First-principles data

We ran DFT-r2SCAN on silicon at the gallium position in Au2Ga2Sn (space group P6_3/mmc) (1 out of 12) and found that its density of electronic states g(E) within roughly 0.4 eV on either side of the Fermi level is 0.302 states/eV per atom. When Hf4C3S (space group Cmmm) is calculated with DFT-PBEsol, the density of electronic states g(E) within roughly 0.4 eV on either side of the Fermi level is 0.250 states/eV per atom. We ran DFT-r2SCAN on CTiV (space group P3m1) (1 + 1 superlattice) and found that its density of electronic states g(E) within roughly 0.4 eV on either side of the Fermi level is 0.811 states/eV per atom, its Drude ħω_p (rms average over x, y and z) is 4.146 eV, its ab-plane unscreened plasma frequency is 4.208 eV, its intraband plasma energy for polarisation parallel to the c axis is 4.020 eV, its ⟨ρλ⟩ (orientational average) is 7.424 10⁻¹⁶ Ω m² and its in-plane ρ0 × λ (⊥ c) is 7.241 10⁻¹⁶ Ω m². We ran DFT-r2SCAN on Sc2Zr2CoNiZn2 (space group I4mm) and found that its density of electronic states g(E) within roughly 0.4 eV on either side of the Fermi level is 0.739 states/eV per atom, its largest normal-mode wavenumber at the simulation cell's Brillouin-zone center is 254.6 cm^-1 and its ΔE_mix vs. P4mm ScZrCoZn and P4mm ScZrNiZn is 38.52 meV/atom. When Ga3AlN2SbP (space group Cm) is calculated with HISS (remark: doubtful: the cell isn't fully relaxed), the density of electronic states g(E) within roughly 0.4 eV on either side of the Fermi level is 0.162 states/eV per atom and the ΔE_mix vs. Cmm2 Ga3AlN2P2 and Cmm2 Ga3AlN2Sb2 is 106.0 meV/atom. When a neutral missing tellurium atom in Pd5Ag2Te (space group I4mm) (32-atom supercell) is calculated with HISS, the density of electronic states g(E) within roughly 0.4 eV on either side of the Fermi level is 0.311 states/eV per atom. When Pt substituting for Pd (9-fold site) in CaPd4Ga6 (space group P-6m2) (1 in 12) is calculated with DFT-r2SCAN, the density of electronic states g(E) within roughly 0.4 eV on either side of the Fermi level is 0.341 states/eV per atom. When Al2TeSe (space group Ima2) is calculated with DFT-r2SCAN, the density of electronic states g(E) within roughly 0.4 eV on either side of the Fermi level is 0.082 states/eV per atom. When TiTa2NbO8 (space group C222) is calculated with DFT-r2SCAN, the density of electronic states g(E) within roughly 0.4 eV on either side of the Fermi level is 0.382 states/eV per atom. We ran DFT-r2SCAN on Cu8TeSe3S4 (space group P1) and found that its density of electronic states g(E) within roughly 0.4 eV on either side of the Fermi level is 0.207 states/eV per atom. When a neutral missing tin atom (next to 2 Ge and 2 Si) in SnGe6Si (space group Cm) (32-atom supercell) is calculated with DFT-r2SCAN, the density of electronic states g(E) within roughly 0.4 eV on either side of the Fermi level is 0.145 states/eV per atom. When ZrMnP (space group Pnma) is calculated with OFR2, the density of electronic states g(E) within roughly 0.4 eV on either side of the Fermi level is 0.421 states/eV per atom, the spin polarisation near the Fermi level is -21.61 % and the largest on-site spin moment is 2.085 μ_B.